Simulation summary

hexagonal Ge1 Hf3 N2 (P6₃/mmc, hexagonal) by r²SCAN -> CIE L* 86, a* (CIELAB colour) -1, CIELAB yellow-blue coordinate b* 3, C* (CIELAB color) 3